With r2SCAN meta-GGA, we obtain for the lanthanum platinum gold nitride La6PtAu2N (P2_1/c) a N(EF) including spin-orbit coupling of 0.78 per eV per atom. With r2SCAN meta-GGA, we obtain for the yttrium silver antimonide Y6Ag5Sb (Immm) a N(EF) including spin-orbit coupling of 0.69 per eV per atom.